Calculated properties

Within hybrid DFT (HSE06), LiSrInP2 (space group I-4m2) is found to have a volume of the conventional unit cell (Z = 2) of 218.4 Å³.
Within PET-OMAD-S (machine-learned potential), indium monobismuthide (space group P-6m2) (remark: doubtful: it relaxed to a cell whose proportions differ from the given one's by over 8%) is found to have a volume of the unit cell of 56.71 Å³, a number of formula units Z of 1 and a volume per atom of 28.36 Å³.
Within DFT (r2SCAN), MgZn2O3 (space group Imm2) is found to have a conventional cell volume (Z = 2) of 142.0 Å³.
Within DFT-PBEsol, CdMg3F8 (space group C2/m) is found to have a conventional cell volume (24 atoms) of 286.2 Å³ and a volume per atom of 11.92 Å³.